First-principles data

We ran r²SCAN on Ni3Ir (Pmm2) and found that its hull distance is 59 meV/atom, its cohesion energy is 5.22 eV/atom, its density of states at the Fermi level is 1.44 per eV per atom, its bare electronic specific heat coefficient γ is 13.56 mJ/(mol K²), its density is 13.09 g cm⁻³ and its SOC-corrected formation energy is 0.039 eV/atom.